Simulation summary

B2 CaHg by rev-vdW-DF2 → cell volume V 53.61 Å³, number of atoms in the cell 2, volume per atom 26.80 Å³
Au3InSb2 (space group Cmcm) by SCAN → volume of the conventional unit cell 542.5 Å³, number of atoms in the cell 24
ZrRuS (space group No. 216) by PET-OMat-S (machine-learned potential) → unit cell volume 211.9 Å³, number of atoms in the cell 12
Ba2Li6In (space group No. 164) by HSE06 → unit-cell volume (9 atoms) 263.4 Å³
Sr2HfGeO6 (space group No. 225) by revPBE → cell volume 515.7 Å³, number of atoms in the cell 40
VPt2Si3 (space group No. 26) by r²SCAN → volume of the unit cell (Z = 2) 171.5 Å³
chalcopyrite copper indium sulfide by PBEsol → cell volume V 332.2 Å³, number of formula units Z 4
TeSe (space group No. 186) by r²SCAN-L → conventional cell volume (Z = 2) 181.4 Å³
CdZn2Sb2 (space group P-3m1) by r²SCAN → cell volume 120.5 Å³, number of formula units Z 1
GaBiO3 (space group R-3c) by MACE-MPA-0 (machine-learned potential) → volume of the unit cell (hexagonal axes, Z = 6) 362.0 Å³, volume per atom 12.07 Å³
rhombohedral sulfur by LDA → volume of the conventional unit cell (hexagonal axes, 18 atoms) 364.7 Å³
CaLaRe4Si4C2 (space group No. 123) by r²SCAN → cell volume V 184.9 Å³, number of atoms in the cell 12, volume per atom 15.41 Å³
Cd3S2Se (space group P3m1) by PBE → cell volume 164.7 Å³, number of atoms in the cell 6
Cs2TlAsCl6 (space group Fm-3m) by r²SCAN+rVV10 → unit-cell volume (Z = 4) 1285 Å³
Zn2GeS4 (space group No. 121) by r²SCAN → cell volume V 297.4 Å³, number of formula units Z 2, volume per atom 21.24 Å³
Y3Co2Si7 (space group Cmmm) by r²SCAN → unit-cell volume (Z = 2) 395.0 Å³, volume per atom 16.46 Å³